Simulation summary

compound & space group & functional & bulk modulus [GPa] \\
\hline
Y₈Ge₅As & I4̄ & DFT (r2SCAN) & 72 \\
Ho₅Os₄Ge₁₀ & P4/mbm & DFT (r2SCAN) & 129 \\
C₇H₄BrNS & P2₁ & SevenNet-0+D3(BJ) (machine-learned potential) & 12 \\
SrCaCoF6 & P-31c & r2SCAN+U & 65 \\
Ti₄TaC₅ & I4/m & DFT (r2SCAN) & 279 \\
YFeBN & P4/nmm & DFT (r2SCAN) & 169 \\
ordered CuIn₀.₅Ga₀.₅Te₂ & I4̄2m & PET-OMat-S (machine-learned potential) & 45 \\
SrSc₂O₄ (strontium scandate) & Cmcm & DFT (r2SCAN) & 155 \\
ordered IrGa₀.₈Al₀.₂ & P4/mmm & DFT (r2SCAN) & 244 \\
Ca2Ni12As7 & P-6 & DFT (r2SCAN) & 143 \\
ordered Zr₁.₅Ti₀.₅Pd & Amm2 & DFT (PBEsol) & 138 \\
ScNiGa & C2/m & DFT (r2SCAN) & 117 \\
LaRhAsF & P4/nmm & DFT (r2SCAN) & 120 \\
CaMgAuAl & Cmc2₁ & DFT (r2SCAN) & 58 \\
La2AgAl3Ge4 & P-4m2 & DFT (r2SCAN) & 77 \\
BeNa₂SiTeSe₃ & P1 & PET-MAD-S 1.6 (machine-learned potential) & 32 \\